DFT results

Calculations on HoNiSn [P-62m] with r2SCAN meta-GGA yield an electric field gradient (EFG) Vzz at tin nuclei of 8.61 ×10²¹ V/m² and a quadrupole asymmetry parameter for tin of 0.48.

Calculations on TaPt5Cu2 [I4/mmm] with r2SCAN meta-GGA yield an electric field gradient (EFG) Vzz at tantalum nuclei of -7.78 ×10²¹ V/m², a quadrupole asymmetry parameter for tantalum of 0.00, an absolute value of the nuclear quadrupole coupling constant of tantalum of 596 MHz, a highest nuclear quadrupole resonance frequency of tantalum of 128 MHz, an electric field gradient (EFG) Vzz at copper nuclei of 0.16 ×10²¹ V/m² and a quadrupole asymmetry parameter for copper of 0.00.

Calculations on ZrNi5P [P4/mmm] with r2SCAN meta-GGA yield an electric field gradient (EFG) Vzz at zirconium nuclei of 1.11 ×10²¹ V/m², a quadrupole asymmetry parameter for zirconium of 0.00, an absolute value of the nuclear quadrupole coupling constant of zirconium of 4.73 MHz, a highest nuclear quadrupole resonance frequency of zirconium of 1.42 MHz, an electric field gradient (EFG) Vzz at phosphorus nuclei of 3.56 ×10²¹ V/m² and a quadrupole asymmetry parameter for phosphorus of 0.00.

With r2SCAN+rVV10, we obtain for C26H24Br2CoN4O8 [P-1] an electric field gradient (EFG) Vzz at cobalt nuclei of -12.4 ×10²¹ V/m², a quadrupole asymmetry parameter for cobalt of 0.94, an absolute value of the nuclear quadrupole coupling constant of cobalt of 126 MHz, a highest nuclear quadrupole resonance frequency of cobalt of 24.5 MHz, an electric field gradient (EFG) Vzz at bromine nuclei of 73.3 ×10²¹ V/m² and a quadrupole asymmetry parameter for bromine of 0.09.

With r2SCAN meta-GGA, we obtain for Sr3AgGa3 [C2/m] an electric field gradient (EFG) Vzz at silver nuclei of 11.6 ×10²¹ V/m² and a quadrupole asymmetry parameter for silver of 0.28.

Calculations on TaVAl2 [P4/mmm] with r2SCAN meta-GGA yield an electric field gradient (EFG) Vzz at tantalum nuclei of 14.6 ×10²¹ V/m², a quadrupole asymmetry parameter for tantalum of 0.00, an absolute value of the nuclear quadrupole coupling constant of tantalum of 1116 MHz, a highest nuclear quadrupole resonance frequency of tantalum of 239 MHz, an electric field gradient (EFG) Vzz at vanadium nuclei of 2.90 ×10²¹ V/m² and a quadrupole asymmetry parameter for vanadium of 0.00.

Calculations on Sc8RhAu2 [C2/m] with r2SCAN meta-GGA yield an electric field gradient (EFG) Vzz at rhodium nuclei of -6.75 ×10²¹ V/m² and a quadrupole asymmetry parameter for rhodium of 0.26.

With r2SCAN meta-GGA, we obtain for LiTbCu2P2 [P-3m1] an electric field gradient (EFG) Vzz at lithium nuclei of 0.02 ×10²¹ V/m², an electric field gradient (EFG) Vzz at copper nuclei of 3.67 ×10²¹ V/m², a quadrupole asymmetry parameter for copper of 0.00, an absolute value of the nuclear quadrupole coupling constant of copper of 19.5 MHz, a highest nuclear quadrupole resonance frequency of copper of 9.76 MHz and an electric field gradient (EFG) Vzz at phosphorus nuclei of -0.16 ×10²¹ V/m².

With r2SCAN+U, we obtain for InVBr2F [P4/mmm] an electric field gradient (EFG) Vzz at indium nuclei of -0.43 ×10²¹ V/m², a quadrupole asymmetry parameter for indium of 0.00, an absolute value of the nuclear quadrupole coupling constant of indium of 7.97 MHz, a highest nuclear quadrupole resonance frequency of indium of 1.33 MHz, an electric field gradient (EFG) Vzz at vanadium nuclei of -7.66 ×10²¹ V/m² and a quadrupole asymmetry parameter for vanadium of 0.00.

Calculations on KDyVCl6 [P-31c] with r2SCAN+U+rVV10 yield an electric field gradient (EFG) Vzz at potassium nuclei of -0.63 ×10²¹ V/m², a quadrupole asymmetry parameter for potassium of 0.00, an absolute value of the nuclear quadrupole coupling constant of potassium of 0.916 MHz, a highest nuclear quadrupole resonance frequency of potassium of 0.458 MHz, an electric field gradient (EFG) Vzz at vanadium nuclei of -0.159 ×10²¹ V/m² and a quadrupole asymmetry parameter for vanadium of 0.00.

With r2SCAN meta-GGA, we obtain for SrAuGa6 [P4/mmm] an electric field gradient (EFG) Vzz at strontium nuclei of 1.68 ×10²¹ V/m², a quadrupole asymmetry parameter for strontium of 0.00, an absolute value of the nuclear quadrupole coupling constant of strontium of 12.4 MHz and a highest nuclear quadrupole resonance frequency of strontium of 2.06 MHz.

With r2SCAN meta-GGA, we obtain for TmAuAl [Pnma] an electric field gradient (EFG) Vzz at aluminum nuclei of 1.79 ×10²¹ V/m², a quadrupole asymmetry parameter for aluminum of 0.23, an absolute value of the nuclear quadrupole coupling constant of aluminum of 6.34 MHz and a highest nuclear quadrupole resonance frequency of aluminum of 1.88 MHz.

With r2SCAN meta-GGA, we obtain for CsLu(SeO4)2 [P-3] an electric field gradient (EFG) Vzz at cesium nuclei of 6.41 ×10²¹ V/m², a quadrupole asymmetry parameter for cesium of 0.00, an absolute value of the nuclear quadrupole coupling constant of cesium of 0.532 MHz, a highest nuclear quadrupole resonance frequency of cesium of 0.114 MHz, an electric field gradient (EFG) Vzz at lutetium nuclei of -4.28 ×10²¹ V/m² and a quadrupole asymmetry parameter for lutetium of 0.00.

Calculations on CaCo2Zn [R3m] with r2SCAN meta-GGA yield an electric field gradient (EFG) Vzz at calcium nuclei of -3.40 ×10²¹ V/m², a quadrupole asymmetry parameter for calcium of 0.00, an absolute value of the nuclear quadrupole coupling constant of calcium of 3.35 MHz, a highest nuclear quadrupole resonance frequency of calcium of 0.719 MHz, an electric field gradient (EFG) Vzz at zinc nuclei of 7.26 ×10²¹ V/m² and a quadrupole asymmetry parameter for zinc of 0.00.

Calculations on K4LiPa3Se8 [R-3m] with r2SCAN+rVV10 yield an electric field gradient (EFG) Vzz at lithium nuclei of 0.01 ×10²¹ V/m².

With r2SCAN+rVV10, we obtain for KPbYBr6 [P-31c] an electric field gradient (EFG) Vzz at potassium nuclei of 0.23 ×10²¹ V/m², a quadrupole asymmetry parameter for potassium of 0.00, an absolute value of the nuclear quadrupole coupling constant of potassium of 0.332 MHz, a highest nuclear quadrupole resonance frequency of potassium of 0.166 MHz, an electric field gradient (EFG) Vzz at lead nuclei of 3.32 ×10²¹ V/m² and a quadrupole asymmetry parameter for lead of 0.00.

With r2SCAN meta-GGA, we obtain for Ba2NbWN5 [Cmc21] an electric field gradient (EFG) Vzz at niobium nuclei of 8.03 ×10²¹ V/m², a quadrupole asymmetry parameter for niobium of 0.90, an absolute value of the nuclear quadrupole coupling constant of niobium of 62.1 MHz, a highest nuclear quadrupole resonance frequency of niobium of 9.64 MHz, an electric field gradient (EFG) Vzz at tungsten nuclei of -22.1 ×10²¹ V/m² and a quadrupole asymmetry parameter for tungsten of 0.52.

Calculations on Zr4MnNiAs2 [Pm] with r2SCAN meta-GGA yield an electric field gradient (EFG) Vzz at manganese nuclei of 3.93 ×10²¹ V/m², a quadrupole asymmetry parameter for manganese of 0.16, an absolute value of the nuclear quadrupole coupling constant of manganese of 31.3 MHz, a highest nuclear quadrupole resonance frequency of manganese of 9.35 MHz, an electric field gradient (EFG) Vzz at nickel nuclei of 2.87 ×10²¹ V/m² and a quadrupole asymmetry parameter for nickel of 0.72.

With r2SCAN meta-GGA, we obtain for Pt12AlSn3 [P4/mmm] an electric field gradient (EFG) Vzz at aluminum nuclei of -0.39 ×10²¹ V/m², a quadrupole asymmetry parameter for aluminum of 0.00, an absolute value of the nuclear quadrupole coupling constant of aluminum of 1.39 MHz and a highest nuclear quadrupole resonance frequency of aluminum of 0.416 MHz.

With r2SCAN meta-GGA, we obtain for Mg2Ni6BC [Fm-3m] an electric field gradient (EFG) Vzz at carbon nuclei of 0.00 ×10²¹ V/m².

With r2SCAN+U+rVV10, we obtain for CsFeI4 [Ccce] an electric field gradient (EFG) Vzz at cesium nuclei of 4.07 ×10²¹ V/m², a quadrupole asymmetry parameter for cesium of 0.47, an absolute value of the nuclear quadrupole coupling constant of cesium of 0.338 MHz, a highest nuclear quadrupole resonance frequency of cesium of 0.071 MHz, an electric field gradient (EFG) Vzz at iron nuclei of -1.28 ×10²¹ V/m² and a quadrupole asymmetry parameter for iron of 0.99.

Calculations on Sc4Pd2AgZn [R-3m] with r2SCAN meta-GGA yield an electric field gradient (EFG) Vzz at zinc nuclei of 0.00 ×10²¹ V/m².

With r2SCAN+rVV10, we obtain for Sr2IrSi [R3m] an electric field gradient (EFG) Vzz at silicon nuclei of 4.56 ×10²¹ V/m² and a quadrupole asymmetry parameter for silicon of 0.00.

With r2SCAN+U, we obtain for Mg30TiVO32 [P4/mmm] an electric field gradient (EFG) Vzz at titanium nuclei of -5.40 ×10²¹ V/m², a quadrupole asymmetry parameter for titanium of 0.22, an absolute value of the nuclear quadrupole coupling constant of titanium of 32.2 MHz, a highest nuclear quadrupole resonance frequency of titanium of 6.88 MHz, an electric field gradient (EFG) Vzz at vanadium nuclei of -1.33 ×10²¹ V/m² and a quadrupole asymmetry parameter for vanadium of 0.15.